[GAM] rhombohedral Ba₆MoW₃O₁₈ [R3] (remark: doubtful: it includes the strain energy of another functional's geometry): ΔH_mix relative to Ba₃W₂O₉ (R-3c) and Ba₃Mo₂O₉ (R-3c) = -0.794 meV/atom